First-principles data

crystal  space group  system  functional  remark  result  measured
C15H11FO  P-1  -  r²SCAN+rVV10  -  electron mass (at 5° from the normal to the ac plane) 3.1 m_e; electron mass (at 3° from a) 29 m_e  -
Pd4AuHgAs  P4/mmm  -  r²SCAN  -  mean interband ε2 from 800 to 2500 nm 35  -
rock-salt RbCl  Fm-3m  -  r²SCAN  -  shear modulus (Hill average) 8.37 GPa; Young's modulus (Hill average) 21.55 GPa; elastic constant C11 40.69 GPa; elastic constant C12 5.04 GPa; elastic constant C44 4.77 GPa  shear modulus = 7.75 GPa (rock salt, 298 K, Hill average of single-crystal elastic constants, ultrasonic pulse), Young's modulus = 21 GPa (cubic, polycrystal, 293 K), C11 = 36.24 GPa (cubic, single crystal, 300 K), C12 = 6.12 GPa (cubic, single crystal, 300 K), C44 = 4.7 GPa (single crystal, 300 K)
pabstite (BaSnSi3O9)  -  Si monovacancy  HSE  further charges may be stable  transition level above valence band (-2/-4) 4.72 eV; transition level below conduction band (-2/-4) 1.08 eV  -
Mg15Al  P-6m2  -  r²SCAN  -  states at the Fermi level per eV per atom of its element (Al 3p) 0.52  -
interface of Ge with CdS on a (110) MgS0.6875Se0.3125 substrate  -  -  HSE06+SOC  this method failed a lab check: barrier for electrons  electron barrier from the first layer into the second -0.243 eV  the interface of Ge with CdS: conduction band offset = 0 eV (in size, amorphous Ge on cleaved CdS, photoemission)
PdZn2  C2/c  -  r²SCAN  -  states at the Fermi level 0.25 per eV per atom  -
Hf2CuAl9  P4/mmm  -  r²SCAN  -  density 5.71 g/cm³; energy above competing phases 74 meV/atom; cohesive energy 4.35 eV/atom; states at Fermi level 0.42 per eV per atom  -
GaAl4Sb5  I-4  neutral Ga-on-Al antisite, 30-atom cell, from the pure elements  HSE  doubtful: it includes the strain energy of another functional's geometry  formation energy 0.08 eV  -
NiAs-type TiSe  -  (0001) face, half a layer of Se termination above Ti  r²SCAN  -  outer atoms move out from slab middle (Se) -0.06 Å  -
IrO2F  Cc  at 300 K  r²SCAN  metallic, and in good metals electrons carry most of the heat; the lattice part leaves out scattering by electrons, so may be too high  lattice thermal conductivity within one 100 nm grain (a) 11 W/(m K); lattice thermal conductivity within one 100 nm grain (b) 11 W/(m K); lattice thermal conductivity within one 100 nm grain (c) 14 W/(m K)  -
NaTl2TmF6  C2/m  -  r²SCAN  4f levels left out  energy above hull 20 meV/atom; density 7.11 g/cm³; formation energy with spin-orbit coupling -3.134 eV/atom  -